tetragonal La2Cu2O2TeS in P4mm, no. 99 by DFT-r2SCAN => 50 K vibrational entropy 40.0 J/(mol K), 100 K vibrational entropy 105.6 J/(mol K), 200 K vibrational entropy 206.4 J/(mol K), 298 K vibrational entropy 276.0 J/(mol K), 600 K vibrational entropy 408.8 J/(mol K), 1000 K vibrational entropy 509.6 J/(mol K)
triclinic Ag3SbF12 in P-1, no. 2 by DFT-r2SCAN => constant-volume heat capacity at 50 K 101 J/(mol K), constant-volume heat capacity at 100 K 195 J/(mol K), constant-volume heat capacity at 200 K 294 J/(mol K), constant-volume heat capacity at 298 K 339 J/(mol K), constant-volume heat capacity at 600 K 381 J/(mol K), constant-volume heat capacity at 1000 K 392 J/(mol K)
Ba2MnPt4Sn3 in P-4m2 by DFT-r2SCAN => E above hull 73 meV per atom, cohesive energy 4.78 eV atom⁻¹, DOS(E_F) 0.48 per eV per atom, unenhanced Sommerfeld coefficient γ 11.2 mJ/(mol K²), ρ 10.25 g/cm³, DFT+SOC formation energy -0.771 eV atom⁻¹
orthorhombic MgAlCrO4 in Imma, no. 74 by r²SCAN+U => constant-volume heat capacity at 50 K 4.9 J/(mol K), constant-volume heat capacity at 100 K 25.9 J/(mol K), constant-volume heat capacity at 200 K 82.6 J/(mol K), constant-volume heat capacity at 298 K 119.0 J/(mol K), constant-volume heat capacity at 600 K 157.5 J/(mol K), constant-volume heat capacity at 1000 K 168.0 J/(mol K)